First-principles data

- NiPtSi (P4/nmm): r2SCAN volume of the conventional unit cell 75.84 Å³, number of atoms in the cell 6
- Nb5In (P4/mmm): r2SCAN unit cell volume 111.5 Å³, number of atoms in the cell 6
- Hf2GeSiO8 (I-4): WC cell volume (24 atoms) 239.6 Å³, volume per atom 9.981 Å³
- Ca2Li8AsP3 (Pm): r2SCAN volume of the conventional unit cell 235.9 Å³, number of formula units Z 1
- TiCoNi2Si4 (Pm): WC unit cell volume 101.1 Å³, number of atoms in the cell 8, volume per atom 12.64 Å³
- KCl3 (potassium trichloride) (R-3m): PBEsol volume of the unit cell (hexagonal axes, 12 atoms) 460.3 Å³
- LaBiO2 (Cmcm): r2SCAN+rVV10 cell volume 993.1 Å³, number of atoms in the cell 48
- Ta2MoWN2 (P4mm): PET-OMat-S (machine-learned potential) unit cell volume 75.58 Å³, number of atoms in the cell 6, volume per atom 12.60 Å³
- Ra2MgF6 (Fm-3m): HSE06 cell volume V (36 atoms) 580.7 Å³
- BiTaO4 (bismuth tantalate) (Pnc2): PBEsol volume of the unit cell 163.1 Å³, number of formula units Z 2
- NH4H2PO2 (Cmme): PBE unit cell volume 394.8 Å³, number of atoms in the cell 40
- Cu2CdSiTe4 (Ama2): PET-OMat-S+D3(BJ) (machine-learned potential) cell volume V 878.1 Å³, number of formula units Z 4
- SrZnAsF (P4/nmm): r2SCAN conventional cell volume (Z = 2) 153.2 Å³, volume per atom 19.15 Å³
- Fe2As2TeSe (P-1): HSE06 unit cell volume (12 atoms) 199.4 Å³
- Sb4Se3S3 (P21/m): r2SCAN+rVV10 conventional cell volume 528.0 Å³, number of formula units Z 2
- MgAg2SnS4 (P-42m): r2SCAN unit cell volume (Z = 1) 190.4 Å³, volume per atom 23.79 Å³